First-principles data

Crystal & System & Theory & Remark & Result \\
\hline
amorphous silicon-nitrogen-oxygen (40 at.% Si, 40 at.% N and 20 at.% O) & bromine substitutional on oxygen (Br_O), mean of the individual site values & HSE06 & this method missed its lab check in oxides; a learned potential made the glass & vertical CTL (0 → +1) vs. VBM 0.76 eV; vertical trap depth below the conduction band edge for q = 0 → +1 3.93 eV; vertical CTL (0 → -1) vs. VBM 3.70 eV; vertical trap depth below the conduction band edge for q = 0 → -1 0.95 eV \\
amorphous tellurium-oxygen (33.3 at.% Te and 66.7 at.% O) & electrons trapped by the film itself, mean of the individual site values & HSE06 & this method missed its lab check; a learned potential made the glass & vertical CTL (-1 → 0) vs. VBM 0.97 eV; vertical trap depth below the conduction band edge for q = -1 → 0 2.96 eV; vertical CTL (-1 → -2) vs. VBM 3.51 eV; vertical trap depth below the conduction band edge for q = -1 → -2 0.41 eV; vertical CTL (-2 → -1) vs. VBM 0.93 eV; vertical trap depth below the conduction band edge for q = -2 → -1 3.00 eV \\